Simulation summary

Task: estimate the PET-OMAD, quasi-harmonic to first order, at constant pressure (on a structure that the potential relaxed and DFT didn't) result for BaRh₂Si₂ (No. 139).
Answer: heat capacity at constant pressure at 300 K by a learned potential 115.0 J/(mol K)

Q: What does PET-OMAD-S (machine-learned potential) give for Cu2As (P4/nmm)?
A: The lowest optical phonon at the zone centre (negative if imaginary) is 71.52 cm⁻¹, the mean linear thermal expansion coefficient at 300 K is 18.20 10⁻⁶/K, the mean Grüneisen parameter at 300 K is 2.153, the heat capacity at constant pressure at 300 K is 74.52 J/(mol K) and the entropy at 298.15 K is 115.68 J/(mol K).